Computed values

| Formula | Symmetry | Functional | Result |
|---|---|---|---|
| trigonal intermetallic Hf<sub>2</sub>Co<sub>3</sub>Al | P-3m1 | r2SCAN | rigidity modulus 95 GPa; modulus of elasticity 240 GPa |
| V3Mo2Au | P4/mmm | r2SCAN | rigidity modulus 82.0 GPa; modulus of elasticity 216 GPa; Poisson ratio (ν) 0.32; ρ<sub>calc</sub> 10.1 g cm⁻³; bulk modulus under hydrostatic loading 196 GPa; universal anisotropy 0.18 |
| tetragonal intermetallic Pt<sub>3</sub>Zn | I4/mmm | r2SCAN | rigidity modulus 71.5 GPa; modulus of elasticity 195 GPa; Poisson ratio (ν) 0.36; ρ<sub>calc</sub> 18.3 g cm⁻³; bulk modulus under hydrostatic loading 235 GPa; universal anisotropy 0.47 |
| CaPd5In2 | I4/mmm | r2SCAN | rigidity modulus 33.9 GPa; modulus of elasticity 92.5 GPa; Poisson ratio (ν) 0.36; ρ<sub>calc</sub> 9.54 g cm⁻³; bulk modulus under hydrostatic loading 113 GPa; universal anisotropy 2.8 |
| Hf6Zn6N | Fd-3m | r2SCAN | rigidity modulus 69.2 GPa; modulus of elasticity 175 GPa; Poisson ratio (ν) 0.27; ρ<sub>calc</sub> 11.6 g cm⁻³; bulk modulus under hydrostatic loading 124 GPa; universal anisotropy 0.00 |
| SrCa2H6 | Pnma | r2SCAN | rigidity modulus 31 GPa; modulus of elasticity 76 GPa |
| Y3MgRhIr2Sn2 | Amm2 | r2SCAN | rigidity modulus 34.0 GPa; modulus of elasticity 92.7 GPa; Poisson ratio (ν) 0.36; ρ<sub>calc</sub> 8.94 g cm⁻³; bulk modulus under hydrostatic loading 112 GPa; universal anisotropy 1.5 |
| rhombohedral intermetallic SrMg<sub>2</sub>Au<sub>2</sub>Zn<sub>2</sub> | R-3m | r2SCAN | rigidity modulus 23.9 GPa; modulus of elasticity 63.3 GPa; Poisson ratio (ν) 0.32; ρ<sub>calc</sub> 7.26 g cm⁻³; bulk modulus under hydrostatic loading 55.5 GPa; universal anisotropy 0.90 |
| Hf3Ta2Al2Si | Cmcm | r2SCAN | rigidity modulus 97 GPa; modulus of elasticity 239 GPa |
| Mg6Bi2PN | Fm-3m | r2SCAN | rigidity modulus 41.6 GPa; modulus of elasticity 103 GPa; Poisson ratio (ν) 0.24; ρ<sub>calc</sub> 5.07 g cm⁻³; bulk modulus under hydrostatic loading 65.4 GPa; universal anisotropy 0.07 |
| CuNi₄La₂B₄ | C2/m, #12 | r2SCAN | rigidity modulus 66.8 GPa; modulus of elasticity 173 GPa; Poisson ratio (ν) 0.29; ρ<sub>calc</sub> 7.28 g cm⁻³; bulk modulus under hydrostatic loading 138 GPa; universal anisotropy 0.68 |
| VN2F4 | P2/m | r2SCAN+U+rVV10 | rigidity modulus 7.9 GPa; modulus of elasticity 20.5 GPa; Poisson ratio (ν) 0.29; ρ<sub>calc</sub> 2.48 g cm⁻³; bulk modulus under hydrostatic loading 10.8 GPa; universal anisotropy 15 |
| orthorhombic Mn<sub>4</sub>AlGe (manganese aluminum germanide) | Pmc2<sub>1</sub> | r2SCAN | rigidity modulus 60.9 GPa; modulus of elasticity 146 GPa; Poisson ratio (ν) 0.20; ρ<sub>calc</sub> 6.24 g cm⁻³; bulk modulus under hydrostatic loading 80.8 GPa; universal anisotropy 0.55 |
| orthorhombic tin tungstate | - | r2SCAN | rigidity modulus 44 GPa; modulus of elasticity 111 GPa |
| Ni₄MnMg | F4̄3m, #216 | r2SCAN | rigidity modulus 77.4 GPa; modulus of elasticity 198 GPa; Poisson ratio (ν) 0.28; ρ<sub>calc</sub> 7.01 g cm⁻³; bulk modulus under hydrostatic loading 151 GPa; universal anisotropy 0.17 |
| tetragonal intermetallic La<sub>4</sub>Ag<sub>3</sub> | I4/mmm | r2SCAN | rigidity modulus 17.6 GPa; modulus of elasticity 45.5 GPa; Poisson ratio (ν) 0.29; ρ<sub>calc</sub> 7.03 g cm⁻³; bulk modulus under hydrostatic loading 37.0 GPa; universal anisotropy 0.64 |
| hexagonal BaAgAs (barium silver arsenide) | P6<sub>3</sub>/mmc | r2SCAN+rVV10 | rigidity modulus 34.3 GPa; modulus of elasticity 84.8 GPa; Poisson ratio (ν) 0.24; ρ<sub>calc</sub> 6.49 g cm⁻³; bulk modulus under hydrostatic loading 51.5 GPa; universal anisotropy 0.24 |
| orthorhombic Y<sub>4</sub>Se<sub>3</sub>S | Cmmm | r2SCAN | rigidity modulus 40.1 GPa; modulus of elasticity 104 GPa; Poisson ratio (ν) 0.30; ρ<sub>calc</sub> 5.57 g cm⁻³; bulk modulus under hydrostatic loading 84.6 GPa; universal anisotropy 2.6 |
| BaPd4Ga4 | I4/m | r2SCAN | rigidity modulus 24.0 GPa; modulus of elasticity 66.5 GPa; Poisson ratio (ν) 0.38; ρ<sub>calc</sub> 7.94 g cm⁻³; bulk modulus under hydrostatic loading 94.9 GPa; universal anisotropy 1.2 |
| AgAuO2 | P21/c | r2SCAN | rigidity modulus 21.1 GPa; modulus of elasticity 58.0 GPa; Poisson ratio (ν) 0.38; ρ<sub>calc</sub> 9.67 g cm⁻³; bulk modulus under hydrostatic loading 72.9 GPa; universal anisotropy 4.0 |
| cubic intermetallic Ti<sub>3</sub>Co<sub>5</sub> | Im-3m | r2SCAN | rigidity modulus 79 GPa; modulus of elasticity 204 GPa |
| YTh2MnC3 | P4/mmm | r2SCAN | rigidity modulus 70 GPa; modulus of elasticity 176 GPa |
| monoclinic Hf<sub>4</sub>TiSn<sub>3</sub>O<sub>16</sub> (hafnium titanium tin oxide) | P2 | r2SCAN | rigidity modulus 86 GPa; modulus of elasticity 224 GPa |
| monoclinic intermetallic Ta<sub>2</sub>NbW<sub>8</sub> | C2/m | r2SCAN | rigidity modulus 125 GPa; modulus of elasticity 326 GPa; Poisson ratio (ν) 0.31; ρ<sub>calc</sub> 17.8 g cm⁻³; bulk modulus under hydrostatic loading 283 GPa; universal anisotropy 0.09 |